Compound; Symmetry; System; Method; Calculated band gap [eV]; expt.
TaAs2; C2/m; (010) surface, 6.7 Å film; HISS; 0.00; -
KAgHfCl6; P-31c; -; hybrid DFT (HSE06); 4.45; -
KV4(P4O13)(PO4)(P2O7); P-1; -; hybrid DFT (HSE06); 3.28; -
rubidium sodium copper oxide RbNa2CuO2; Pnnm; -; LDA+U; 1.96; -
Pb2ReO5; P2/c; -; hybrid DFT (HSE06); 1.19; -
BeSiP2; I-42d; -; evGW0; 2.19; -
strontium phosphide SrP; Fm-3m; -; DFT (r2SCAN); 0.00; -
In2GaAlP4; Pmm2; -; ωB97X; 6.53; Al0.25Ga0.25In0.5P (alloy, F-43m): band gap 2.25 eV (disordered alloy, at direct-indirect crossover composition)
zinc tungsten oxide ZnWO4; P2/c; -; r²SCAN+rVV10; 3.27; -
cerium plutonium iridium phosphide CePuIr2P2; P-3m1; -; hybrid DFT (HSE06); 0.00; -
lanthanum nickel germanide LaNiGe; P4/nmm; (100) facet, 8.4 Å slab; mBEEF; 0.00; -
lanthanum platinum iodide La4Pt2I3; P-3m1; -; HSE06+D3; 0.00; -
lanthanum platinum phosphide La2Pt8P; Amm2; uniaxial [100] strain of +2.4%; DFT (r2SCAN); 0.00; -
Ir2Ni; P-3m1; +1.5% biaxial strain in the (11-20) plane, other dimensions held; vdW-DF2; 0.00; -
Hf7TiRu2; P1; -; DFT (PBEsol); 0.00; -
CrCuTeO6; P42nm; -; hybrid DFT (HSE06); 0.92; -
B2OS2; P-3m1; -; hybrid DFT (HSE06); 4.20; -
rubidium tantalum sulfide Rb3TaS4; I-43m; lattice fixed to that of Rb3TaSe4; optB86b-vdW; 2.59; -
Pb0.257Ba0.743Te; Fm-3m; randomly mixed alloy; hybrid DFT (HSE06); 2.57; -
Nb6I13F; Cc; -; hybrid DFT (HSE06); 0.91; -
Tl2CsIF2; P21/m; -; r²SCAN+rVV10; 3.40; -
barium ruthenium zinc hydride BaRuZnH6; P312; -; hybrid DFT (HSE06); 2.06; -
nickel rhodium arsenide NiRhAs6; C2/m; -; hybrid DFT (HSE06); 0.00; -
Cd3Te2S; P3m1; -; GW (G0W0 from r²SCAN); 1.23; -